{"formula": "B1 magnesium monoxide", "case": "interstitial Cr", "xc": "DD-RSH-CAM", "0–0 transition energy for electron capture starting from charge state +3 [eV]": 4.69, "full width at half maximum of the emission band at 300 K for electron capture at charge +3 [eV]": 0.91}
{"formula": "RbFeRu2O8", "sg": "C2/m, No. 12", "xc": "r2SCAN+U", "energy above the ground-state hull [meV atom⁻¹]": 91, "density ρ [g/cm3]": 4.01}